Formula, Space group, Theory, Unit cell volume (Z = 2) [Å³], Volume per atom [Å³]
IrRh4Cu2 intermetallic, Imm2, PET-OMAD-S (machine-learned potential), 182.7, 13.05